DFT results

KAlSeTe (I212121), on the lattice of AgAlSeTe | GGA-PBEsol | lowest optical phonon frequency at Γ (imaginary shown as negative) -88.97 cm⁻¹ | average high-frequency dielectric constant 5.583 | directionally averaged long-wavelength refractive index 2.363
W2ZnO4 (Fd-3m), -2.25% biaxial strain in the (111) plane | GGA-PBEsol | lowest optical phonon frequency at Γ (imaginary shown as negative) -369.1 cm⁻¹
V4InSnC2 (P-6m2) | PET-MAD-S 1.6 (machine-learned potential) | lowest optical phonon frequency at Γ (imaginary shown as negative) 70.26 cm⁻¹
SrYSi4 (I-4m2) | PET-OMat-S (machine-learned potential) | lowest optical phonon frequency at Γ (imaginary shown as negative) 96.53 cm⁻¹
Al3B2N5 (R3m) | GGA-PBEsol | lowest optical phonon frequency at Γ (imaginary shown as negative) 130.9 cm⁻¹
Y3AgGa2 (P4/mmm) | PET-OMat-S (machine-learned potential) | lowest optical phonon frequency at Γ (imaginary shown as negative) 71.62 cm⁻¹
B-type Y2O3, +2.25% shear strain between [100] and [010] | GGA-PBEsol | lowest optical phonon frequency at Γ (imaginary shown as negative) 89.97 cm⁻¹ | average high-frequency dielectric constant 4.412 | directionally averaged long-wavelength refractive index 2.101 [expt.: unstrained Y2O3 (B, C2/m): refractive index 1.97 (at 589 nm); unstrained Y2O3 (Ia-3): electronic permittivity 3.7 (square of refractive index)]
Ra2YMoO6 (Fm-3m), -0.75% biaxial strain in the (001) plane | GGA-PBEsol | lowest optical phonon frequency at Γ (imaginary shown as negative) 85.96 cm⁻¹
Cu2HgSiS4 (I-42m) | DFT-LDA | lowest optical phonon frequency at Γ (imaginary shown as negative) 45.92 cm⁻¹
GeSb3 (R-3m) | GGA-PBEsol | lowest optical phonon frequency at Γ (imaginary shown as negative) 36.74 cm⁻¹
YBiO2S (P3m1) | r²SCAN | lowest optical phonon frequency at Γ (imaginary shown as negative) 94.60 cm⁻¹ | orientation-averaged phonon thermal conductivity at room temperature 4.585 W/m-K | basal-plane (⊥ c) lattice thermal conductivity at room temperature 4.873 W/m-K | c-axis phonon thermal conductivity κph at room temperature 4.007 W/m-K | directionally averaged lattice thermal conductivity at room temperature without isotope scattering 4.589 W/m-K
TlAlPAs (R3m) | r²SCAN | lowest optical phonon frequency at Γ (imaginary shown as negative) 31.93 cm⁻¹
V3Al (P4/mmm) | AM05 | lowest optical phonon frequency at Γ (imaginary shown as negative) 184.3 cm⁻¹
K2Mg2AsBi (P4mm) | r²SCAN | lowest optical phonon frequency at Γ (imaginary shown as negative) 79.76 cm⁻¹ | orientation-averaged phonon thermal conductivity at room temperature 2.408 W/m-K | basal-plane (⊥ c) lattice thermal conductivity at room temperature 3.101 W/m-K | c-axis phonon thermal conductivity κph at room temperature 1.020 W/m-K | directionally averaged lattice thermal conductivity at room temperature without isotope scattering 2.430 W/m-K
SrZrPd2 (P4/mmm), -1.5% biaxial strain in the (001) plane | rev-vdW-DF2 | lowest optical phonon frequency at Γ (imaginary shown as negative) 69.76 cm⁻¹
B2 NiAl (Pm-3m), +1% uniaxial strain along [110] | HSE | lowest optical phonon frequency at Γ (imaginary shown as negative) 283.8 cm⁻¹
TaCu3Al2 (P4/mmm) | GGA-PBEsol | lowest optical phonon frequency at Γ (imaginary shown as negative) 104.8 cm⁻¹
GeF3 (Fm-3m) | r²SCAN | lowest optical phonon frequency at Γ (imaginary shown as negative) -50.62 cm⁻¹ | average high-frequency dielectric constant 2.397 | directionally averaged long-wavelength refractive index 1.548 | birefringence Δn (ne − no) 0.000
Ga3AsN2 (Cmc21) | r²SCAN | lowest optical phonon frequency at Γ (imaginary shown as negative) 102.3 cm⁻¹
beta-WSi2, +1% uniaxial strain along [1-100] | GGA-PBEsol | lowest optical phonon frequency at Γ (imaginary shown as negative) 153.9 cm⁻¹
Ag2ZnSiS4 (I-42m) | r²SCAN | lowest optical phonon frequency at Γ (imaginary shown as negative) 47.33 cm⁻¹ | orientation-averaged phonon thermal conductivity at room temperature 0.998 W/m-K | basal-plane (⊥ c) lattice thermal conductivity at room temperature 1.167 W/m-K | directionally averaged lattice thermal conductivity at room temperature without isotope scattering 1.005 W/m-K
Na2HgSiSe4 (I-42m) | r²SCAN | lowest optical phonon frequency at Γ (imaginary shown as negative) 29.43 cm⁻¹
Co2Pd2Ni (I4mm) | PET-OMat-S (machine-learned potential) | lowest optical phonon frequency at Γ (imaginary shown as negative) 100.6 cm⁻¹
Hf2PdAl3 (R-3m) | GGA-PBEsol | lowest optical phonon frequency at Γ (imaginary shown as negative) 107.3 cm⁻¹
beta-SrCN2 (R-3m), at 2 GPa | GGA-PBEsol | lowest optical phonon frequency at Γ (imaginary shown as negative) 218.9 cm⁻¹
Na2HfSO6 (R-3) | GGA-PBEsol | lowest optical phonon frequency at Γ (imaginary shown as negative) 60.01 cm⁻¹ | average high-frequency dielectric constant 4.135 | directionally averaged long-wavelength refractive index 2.033 | birefringence Δn (ne − no) 0.000
Ca2Sc2Si2O (I4/mmm) | r²SCAN | lowest optical phonon frequency at Γ (imaginary shown as negative) 150.2 cm⁻¹
hcp Al, +2.4% shear strain between [1-100] and [0001] | HSE | lowest optical phonon frequency at Γ (imaginary shown as negative) 140.2 cm⁻¹
TiSn3Se8 (P2/m), +1.2% uniaxial strain along [100] | r²SCAN+D3(BJ) | lowest optical phonon frequency at Γ (imaginary shown as negative) -86.38 cm⁻¹
PrAuAl3 (I4mm) | PET-OMat-S (machine-learned potential) | lowest optical phonon frequency at Γ (imaginary shown as negative) 74.60 cm⁻¹
Cd2Zn2S3Se (P3m1) | PET-OMat-S (machine-learned potential) | lowest optical phonon frequency at Γ (imaginary shown as negative) 29.30 cm⁻¹ | orientation-averaged phonon thermal conductivity at room temperature 3.898 W/m-K | basal-plane (⊥ c) lattice thermal conductivity at room temperature 4.228 W/m-K | c-axis phonon thermal conductivity κph at room temperature 3.239 W/m-K | directionally averaged lattice thermal conductivity at room temperature without isotope scattering 3.981 W/m-K
Hf3Co2Ni2Si5 (Pmm2) | SevenNet-l3i5 (machine-learned potential) | lowest optical phonon frequency at Γ (imaginary shown as negative) 60.77 cm⁻¹